formula	symmetry	functional	remark	result
tetragonal NbSiAs	#129	r²SCAN+rVV10	-	total spin moment 0.00 μB per formula unit
monoclinic Cs2CoAt4	#11	r²SCAN+rVV10	-	total magnetic moment per formula unit 0.00 μB
AgNiCo4S8	F-43m	r²SCAN	-	net magnetic moment 0.00 μB/formula unit
monoclinic Tb3Dy2S6 (terbium dysprosium sulfide)	#12	r²SCAN	4f moments left out	total spin moment 0.00 μB/formula unit
Cs2V3O8	P4bm	r²SCAN+U	the magnetic order is undecided	total magnetic moment per formula unit 1.00 μB
monoclinic VB3O6	#11	r²SCAN+U	the magnetic order is undecided	total magnetic moment 2.0 μB per formula unit
tetragonal V-Ru-Co compound V5Ru4Co	#123	r²SCAN	another spin order may be lower	magnetic moment 5.42 μB/formula unit
triclinic RbHf4Ta2N9 (rubidium hafnium tantalum nitride)	#2	r²SCAN	-	total spin moment 0.00 μB per formula unit
CdCr2Se4 spinel	-	GGA-PBE	-	total spin moment 6.00 μB per formula unit
La4O5Br2	P-4m2	r²SCAN	-	magnetic moment 0.00 μB/formula unit
tetragonal Nb6Si7As5	#99	r²SCAN	-	magnetic moment 0.00 μB per formula unit
monoclinic GeSbSe4	#8	r²SCAN+rVV10	-	total magnetic moment 0.00 μB/formula unit
LiFe5O8	R-3m	HSE06	-	total magnetic moment 5.00 μB per formula unit
hexagonal CoMoN2 (cobalt molybdenum nitride)	#194	WC	other calculations of this phase find no net moment	total magnetic moment 2.90 μB per formula unit
trigonal Mn-Co-Sn compound Mn2Co3Sn	#164	rMS-RPBEl	another spin order may be lower	total magnetic moment 9.07 μB per formula unit
monoclinic Cd2CrVO6 (cadmium chromium vanadium oxide)	#14	r²SCAN+U	-	magnetic moment 0.00 μB/formula unit
orthorhombic YBO3	#62	HSE06	-	total spin moment 0.00 μB per formula unit
tetragonal SrCaFe2O5 (strontium calcium iron oxide)	#123	r²SCAN	-	total spin moment 10.00 μB/formula unit
rhombohedral La-Ir-Pt compound La3Ir2Pt	#167	r²SCAN	-	total spin moment 0.00 μB per formula unit
cubic Mg-Co-Ga compound Mg3Co2Ga	#227	GGA-PBE	-	total spin moment 0.00 μB/formula unit
cubic Ba-Mg compound Ba6Mg23	#225	r²SCAN	the magnetic order is undecided	net magnetic moment 0.88 μB/formula unit
orthorhombic Fe-Ir-In compound Fe3Ir4In	#47	r²SCAN	another spin order may be lower	total spin moment 13.23 μB/formula unit
monoclinic SbOCl	#12	r²SCAN	-	net moment per formula unit 0.00 μB
tetragonal Sc2Mn2CSi2	#139	GGA-PBEsol	other calculations of this phase find no net moment	total magnetic moment 1.08 μB/formula unit
trigonal Ba24CuSb7(BO3)8	#164	HSEsol	-	total spin moment 0.50 μB/formula unit
cubic Ca6Ni8Cu8Si7H	#225	r²SCAN	-	M_tot 0.00 μB per formula unit
monoclinic VPt3S2Se6	#6	LDA	another spin order may be lower	M_tot 1.33 μB per formula unit
orthorhombic BaTi2O5 (barium titanium oxide)	#62	r²SCANh	-	total magnetic moment per formula unit 0.00 μB
hexagonal Hf-V-Sn compound Hf3V2Sn3	#193	GGA-PBE	-	net magnetic moment 0.00 μB per formula unit
triclinic V-Ni-Pd compound VNi4Pd2	#1	r²SCAN	-	total spin moment per formula unit 1.36 μB
Ga27AsN26	F-43m	r²SCAN	-	magnetic moment per formula unit 0.00 μB
tetragonal V-Ni-Zn compound V2Ni9Zn	#123	r²SCAN	-	magnetic moment 0.00 μB per formula unit